Calculated properties

## Sc6P2N [P2_1/c]
r2SCAN meta-GGA results
ħω_p: 1.55 eV
rms electron group velocity at E_F: 1.60 ×10⁵ m/s
electrical resistivity times electron MFP: 35.3 ×10⁻¹⁶ Ω m²
ω_p,min: 1.26 eV
plasma frequency along the direction where it is highest: 1.89 eV
figure of merit ρλ along the optimal transport axis: 25.6 ×10⁻¹⁶ Ω m²

## CaPd4Al8 [I4/mmm]
r2SCAN meta-GGA results
ħω_p: 4.55 eV
rms electron group velocity at E_F: 7.30 ×10⁵ m/s
electrical resistivity times electron MFP: 18.0 ×10⁻¹⁶ Ω m²
ω_p,min: 3.95 eV
plasma frequency along the direction where it is highest: 4.82 eV
figure of merit ρλ along the optimal transport axis: 16.5 ×10⁻¹⁶ Ω m²